First-principles data

r²SCAN+U run on Er2Mo2O7 in I41/a finished: unit cell volume (Z = 4) = 535.0 Å³
r2SCAN meta-GGA run on calcite-type aluminum orthoborate in R-3c finished: cell volume V (hexagonal axes, Z = 6) = 237.1 Å³
r²SCAN+rVV10 run on cubic SnGe in F-43m finished: unit-cell volume = 227.2 Å³, number of formula units Z = 4
DFT (PBEsol) run on AuIn2 in Fm-3m finished: cell volume V (12 atoms) = 280.0 Å³
r2SCAN meta-GGA run on InGa3P4 in Pm-3m finished: volume of the conventional unit cell = 143.0 Å³, number of formula units Z = 1, volume per atom = 17.88 Å³
r²SCAN+U run on WO2 in Pmna finished: volume of the unit cell = 147.8 Å³, number of atoms in the cell = 12, volume per atom = 12.32 Å³
DFT (PBEsol) run on monoclinic NiCo3RuSi10 in Cm finished: cell volume V (Z = 2) = 390.3 Å³
DFT-LDA run on 2H-TaS2 in P63/mmc finished: unit cell volume = 109.6 Å³, number of formula units Z = 2
r2SCAN meta-GGA run on tetragonal cesium superoxide finished: volume of the unit cell = 138.5 Å³, number of atoms in the cell = 6
r²SCAN+rVV10 run on monoclinic SrTl2I8 in C2/m finished: unit cell volume = 1045 Å³, number of atoms in the cell = 22
PET-MAD-S 1.6 (machine-learned potential) run on cubic PtRbCsCl6 in F-43m finished: unit cell volume (36 atoms) = 1056 Å³
r2SCAN meta-GGA run on tetragonal SnLaO in P4/nmm finished: volume of the unit cell = 140.7 Å³, number of atoms in the cell = 6